Computed values

When rutile magnesium difluoride (space group P42/mnm) is calculated with PBEsol, the unit cell volume is 65.36 Å³, the number of atoms in the cell is 6 and the volume per atom is 10.89 Å³.

When La1 Pb3 Pt1 (space group I4mm) is calculated with r2SCAN+SOC, the unit cell volume (10 atoms) is 285.8 Å³.

When Ag2 Al2 C1 Ga1 (space group P-3m1) is calculated with r2SCAN, the unit cell volume (12 atoms) is 175.9 Å³.

We ran r2SCAN+rVV10 on Ba2 Co1 Se4 (space group P2/m) and found that its volume of the conventional unit cell is 446.0 Å³, its number of formula units Z is 2 and its volume per atom is 31.86 Å³.

When Ba2 H4 Pd1 (space group P21/c) is calculated with r2SCAN+rVV10, the unit cell volume (28 atoms) is 496.7 Å³.

When Al1 Hf2 Ru4 Ti1 (space group Pmmm) is calculated with LDA, the conventional cell volume (8 atoms) is 118.4 Å³ and the volume per atom is 14.81 Å³.

We ran PET-OMat-S (machine-learned potential) on rutile molybdenum(IV) oxide (space group P42/mnm) and found that its volume of the unit cell is 71.92 Å³ and its number of atoms in the cell is 6.

We ran PBEsol on Ga1 In1 Sb6 Y4 (space group Cm) and found that its unit cell volume is 806.1 Å³, its number of formula units Z is 2 and its volume per atom is 33.59 Å³.

When In7P5As2 (space group R3m) is calculated with MACE-MPA-0 (machine-learned potential), the unit cell volume (hexagonal axes, Z = 3) is 1156 Å³ and the volume per atom is 27.51 Å³.

We ran PBEsol on scandium orthoaluminate (space group R32) and found that its unit-cell volume (hexagonal axes) is 301.4 Å³ and its number of atoms in the cell is 30.

We ran MACE-MPA-0 (machine-learned potential) on Ag1 In4 (space group Ccce) and found that its cell volume (Z = 4) is 517.1 Å³.

When Nb5 Ta2 (space group I4/mmm) is calculated with SevenNet-0 (machine-learned potential), the unit cell volume is 255.8 Å³ and the number of atoms in the cell is 14.